[PET-OMat-S (machine-learned potential)] YAl5N6 (C2/m, No. 12): unit cell volume = 230.3 Å³, number of formula units Z = 2
[GGA-PBEsol] HfRuAl2 (F-43m, No. 216): unit cell volume (16 atoms) = 247.2 Å³
[r2SCAN+rVV10] MgAg2GeS4 (I-4): unit cell volume = 352.9 Å³, number of atoms in the cell = 16
[GGA-PBEsol] IrPt (Cmmm, No. 65): unit cell volume = 59.33 Å³, number of formula units Z = 2, volume per atom = 14.83 Å³
[GGA-PBEsol] Mg6SSe5 (R3, No. 146): unit cell volume (hexagonal axes) = 918.3 Å³, number of formula units Z = 3, volume per atom = 25.51 Å³
[EAM (force field)] CoAg (P4/mmm, No. 123): unit cell volume = 28.59 Å³, number of atoms in the cell = 2
[r2SCAN+U] BaFe2O(PO4)2 (Pnma, No. 62): unit cell volume = 757.7 Å³, number of atoms in the cell = 56
[HSE] La3ScO6 (R-3): unit cell volume (hexagonal axes, Z = 6) = 984.6 Å³, volume per atom = 16.41 Å³
[HSEsol] Zr2Ru3IrSi2Ge (Amm2, No. 38): unit cell volume (Z = 2) = 265.9 Å³, volume per atom = 14.77 Å³
[PBE+D3] BaCuB2O5 (C2): unit cell volume (18 atoms) = 238.0 Å³, volume per atom = 13.22 Å³
[r²SCAN] Hf2TiN4 (C2/m, No. 12): unit cell volume (28 atoms) = 310.8 Å³
[LDA] 2H-SnS2 (P-3m1): unit cell volume = 64.85 Å³, number of atoms in the cell = 3, volume per atom = 21.62 Å³
[r²SCAN] CrRh4CuAl2 (P4/mmm, No. 123): unit cell volume = 105.5 Å³, number of atoms in the cell = 8, volume per atom = 13.19 Å³
[r²SCAN] Sr2IrAl (P-6m2, No. 187): unit cell volume = 137.0 Å³, number of formula units Z = 1
[GGA-PBEsol] Ti8Ir (I4/mmm): unit cell volume (18 atoms) = 285.5 Å³
[MACE-MPA-0 (machine-learned potential)] TaAg (Cmmm, No. 65): unit cell volume (4 atoms) = 70.16 Å³
[rigid-ion Morse (force field)] Ba3ZrTi2O9 (Pmm2, No. 25) (remark: doubtful): unit cell volume = 203.1 Å³, number of formula units Z = 1, volume per atom = 13.54 Å³
[GGA-PBE] GeBiSbSe4 (I-4m2, No. 119): unit cell volume = 385.8 Å³, number of formula units Z = 2
[HSE] CsYTe3O8 (R-3, No. 148): unit cell volume (hexagonal axes, 78 atoms) = 1362 Å³, volume per atom = 17.46 Å³
[PBE+D3(BJ)] AuAlSSe (Pmm2, No. 25): unit cell volume = 82.64 Å³, number of formula units Z = 1
[GGA-PBEsol] Cu2InGaSe2Te2 (C2, No. 5): unit cell volume = 406.4 Å³, number of formula units Z = 2
[PET-MAD-S 1.6 (machine-learned potential)] ZrTaSiGe (Pmmm, No. 47): unit cell volume (8 atoms) = 139.3 Å³, volume per atom = 17.41 Å³
[GGA-PBEsol] Fe4CoPt2Ni (P4mm, No. 99): unit cell volume = 97.52 Å³, number of formula units Z = 1
[r²SCAN] MgIn2Cl4 (Fd-3m, No. 227): unit cell volume (56 atoms) = 1769 Å³